r2SCAN+rVV10 shifted to the HSE06 gap run on RaLaBr₅ [C2/c] finished: refractive index at 589 nm (at 40° from c) = 1.97, refractive index at 589 nm (along b) = 2.02, refractive index at 589 nm (at 43° from a) = 2.02